cubic ZnS(110)/bixbyite Dy2O3(110) heterojunction by r²SCAN+rVV10 with HSE06 band edges (remark: 4f levels left out) -> valence-band offset (ZnS minus Dy2O3) 1.70 eV, conduction-band offset (ZnS minus Dy2O3) -0.388 eV
tetragonal Cu2S(101)/tetragonal CaHI(001) heterojunction by r²SCAN+rVV10 with HSE06 band edges -> valence-band offset (Cu2S minus CaHI) 1.40 eV, conduction-band offset (Cu2S minus CaHI) -1.20 eV
C54 RuAl2(001)/orthorhombic GeSe(100) heterojunction by r²SCAN+rVV10 with HSE06 band edges -> valence-band offset (RuAl2 minus GeSe) 0.88 eV, conduction-band offset (RuAl2 minus GeSe) 0.14 eV
P-3m1 SrMg2As2(0001) on F-43m CdTe(111)B by r²SCAN+rVV10 with HSE06 band edges -> valence-band offset (SrMg2As2 minus CdTe) 0.83 eV, conduction-band offset (SrMg2As2 minus CdTe) 1.40 eV
tetragonal InGaAs2(100) [zincblende (110)]/tetragonal ZnSnP2(110) heterojunction by r²SCAN+rVV10 with HSE06 band edges (remark: not checked against measurements) -> valence-band offset (InGaAs2 minus ZnSnP2) 0.51 eV, conduction-band offset (InGaAs2 minus ZnSnP2) -0.65 eV
tetragonal CuAlS2(101)/cubic antiperovskite Ca3PN(110) heterojunction by r²SCAN+rVV10 with HSE06 band edges -> valence-band offset (CuAlS2 minus Ca3PN) -2.34 eV, conduction-band offset (CuAlS2 minus Ca3PN) -0.82 eV
tetragonal InGaAs2(001) [zincblende (100)]/orthorhombic SrSnO3(010) heterojunction by r²SCAN+rVV10 with HSE06 band edges -> valence-band offset (InGaAs2 minus SrSnO3) 1.95 eV, conduction-band offset (InGaAs2 minus SrSnO3) -1.07 eV
P41212 TeO2(110) on P-3m1 Mg3Sb2(0001), fit 2 by r²SCAN+rVV10 with HSE06 band edges -> valence-band offset (TeO2 minus Mg3Sb2) -2.98 eV, conduction-band offset (TeO2 minus Mg3Sb2) 0.626 eV
cubic BAs(110)/cubic InSb(110) heterojunction by r²SCAN+rVV10 with HSE06 band edges -> valence-band offset (BAs minus InSb) 0.17 eV, conduction-band offset (BAs minus InSb) 1.84 eV
pyroxene-type BiGaO3(010)/trigonal SiO2(10-10) heterojunction by r²SCAN+rVV10 with HSE06 band edges -> valence-band offset (BiGaO3 minus SiO2) 1.37 eV, conduction-band offset (BiGaO3 minus SiO2) -3.56 eV
tetragonal InGaSb2(100) [zincblende (110)]/orthorhombic GeSe(100) heterojunction by r²SCAN+rVV10 with HSE06 band edges -> valence-band offset (InGaSb2 minus GeSe) 0.316 eV, conduction-band offset (InGaSb2 minus GeSe) -0.904 eV
tetragonal Cu2ZnSiTe4(001)/tetragonal LaOF(001) heterojunction by r²SCAN+rVV10 with HSE06 band edges -> valence-band offset (Cu2ZnSiTe4 minus LaOF) 2.33 eV, conduction-band offset (Cu2ZnSiTe4 minus LaOF) -3.18 eV
rhombohedral Ba2NF(10-14)/B2 TlCl(110) heterojunction by r²SCAN+rVV10 with HSE06 band edges -> valence-band offset (Ba2NF minus TlCl) 1.61 eV, conduction-band offset (Ba2NF minus TlCl) 1.18 eV
trigonal SiO2(01-11)/chalcopyrite CuAlTe2(110) heterojunction by r²SCAN+rVV10 with HSE06 band edges -> valence-band offset (SiO2 minus CuAlTe2) -3.47 eV, conduction-band offset (SiO2 minus CuAlTe2) 2.29 eV
orthorhombic RuAs2(101)/cubic KCl(100) heterojunction by r²SCAN+rVV10 with HSE06 band edges -> valence-band offset (RuAs2 minus KCl) 2.72 eV, conduction-band offset (RuAs2 minus KCl) -2.87 eV
I4/mmm Sr4P2O(001) on I-43d Bi4Ge3O12(100) by r²SCAN+rVV10 with HSE06 band edges -> valence-band offset (Sr4P2O minus Bi4Ge3O12) 2.62 eV